{"compound": "rocksalt ZnSe", "method": "DFT (LDA)", "conventional cell volume [Å³]": 141.3, "number of formula units Z": 4, "volume per atom [Å³]": 17.67}
{"compound": "SiO2", "space_group": "#82", "method": "MACE-MPA-0 (machine-learned potential)", "remark": "doubtful", "conventional cell volume (Z = 8) [Å³]": 397.3, "volume per atom [Å³]": 16.55}
{"compound": "potassium lithium zinc telluride KLiZnTe2", "space_group": "#119", "method": "r2SCAN+D3(BJ)-ATM", "conventional cell volume [Å³]": 279.5, "number of atoms in the cell": 10}
{"compound": "Y5Ge3", "space_group": "P63/mcm", "method": "revTPSS", "conventional cell volume (Z = 2) [Å³]": 394.9}
{"compound": "L10 IrTa", "method": "DFT-r2SCAN", "conventional cell volume (2 atoms) [Å³]": 31.66}
{"compound": "magnesium sulfide MgS", "space_group": "#186", "method": "DFT-PBEsol", "conventional cell volume [Å³]": 360.5, "number of formula units Z": 8}
{"compound": "ordered Hf0.25Zr0.25Ti0.5N", "space_group": "#25", "method": "optB86b-vdW", "conventional cell volume [Å³]": 85.23, "number of atoms in the cell": 8}
{"compound": "Ru3Zn intermetallic", "space_group": "#187", "method": "DFT-PBEsol", "conventional cell volume [Å³]": 53.61, "number of atoms in the cell": 4}
{"compound": "Bi6Sb4SeS", "space_group": "#12", "method": "DFT-HSE06", "conventional cell volume [Å³]": 717.4, "number of formula units Z": 2}
{"compound": "Hf5S3Se6Te", "space_group": "#156", "method": "r2SCAN+rVV10", "conventional cell volume [Å³]": 372.4, "number of formula units Z": 1, "volume per atom [Å³]": 24.83}
{"compound": "Co2Fe intermetallic", "space_group": "#15", "method": "PET-OMat-S (machine-learned potential)", "conventional cell volume (12 atoms) [Å³]": 132.7, "volume per atom [Å³]": 11.06}
{"compound": "ordered Sn0.125Si0.875C", "space_group": "#216", "method": "GFN1-xTB (tight binding)", "conventional cell volume [Å³]": 734.1, "number of atoms in the cell": 64}